First-principles data

NbSeS (Pm)
functional: LDA
remark: doubtful: it includes the strain energy of another functional's geometry
energy of mixing from NbSe2 and NbS2 in the R3m structure: -0.750 meV/atom

ordered NbSe1.75S0.25 (R3m)
functional: HSE06+D3(BJ)
remark: doubtful: the cell and its end members may not have kept one structure
energy of mixing from NbSe2 and NbS2 in the R3m structure: -8.611 meV/atom